Rh$_2$In$_2$Sn (#164) was studied in r²SCAN+rVV10, where its total spin moment equals 0.00 μB/formula unit. Fe$_3$NiN (#221) was studied in LDA, where its net magnetic moment equals 7.87 μB/formula unit. LuVPO (#51) was studied in BEEF-vdW, where its magnetic moment equals 0.00 μB/formula unit. Ca$_3$Mn$_2$FeGe$_6$ (#71) was studied in GGA-PBE (remark: another spin order may be lower), where its net moment equals 4.09 μB/formula unit.